Simulation summary

With DFT-PBEsol, we obtain for Au2Ca2AsP (P3m1) a volume of the unit cell of 126.1 Å³ and a number of atoms in the cell of 6.
With vdW-DF3-opt1, we obtain for RbIn3I4 (Cmmm) a unit-cell volume (Z = 2) of 672.1 Å³ and a volume per atom of 42.01 Å³.
With DFT-r2SCAN, we obtain for Cu4Sc3Ge2 (P-62m) a volume of the unit cell of 142.4 Å³, a number of formula units Z of 1 and a volume per atom of 15.82 Å³.
With optB86b-vdW, we obtain for chalcopyrite ZnGeP2 (I-42d) a unit-cell volume (16 atoms) of 321.8 Å³.
Calculations on Pb2SeTe (R-3m) with DFT-HSE06 yield a volume of the unit cell (hexagonal axes) of 382.1 Å³ and a number of formula units Z of 3.
Calculations on delta-SnAu (P6_3/mmc) with optB88-vdW yield a unit cell volume (4 atoms) of 98.89 Å³ and a volume per atom of 24.72 Å³.
With DFT-PBEsol, we obtain for Mg4Ba3O7 (Immm) a volume of the unit cell of 452.5 Å³ and a number of atoms in the cell of 28.
With DFT-PBE, we obtain for Al5Ti3 (Pmmm) a conventional cell volume of 128.3 Å³, a number of atoms in the cell of 8 and a volume per atom of 16.04 Å³.
With DFT-PBEsol, we obtain for Cu2SiS2Te (Imm2) a cell volume V (Z = 2) of 236.9 Å³.
With DFT (LDA), we obtain for alpha-nickel(II) sulfide (P6_3/mmc) a unit cell volume (4 atoms) of 49.82 Å³.
With SevenNet-0 (machine-learned potential), we obtain for NbTaN2 (P3m1) a volume of the unit cell of 53.33 Å³ and a number of formula units Z of 1.
Calculations on Ga4PSb3 (Cm) with DFT-r2SCAN yield a unit cell volume of 426.4 Å³ and a number of formula units Z of 2.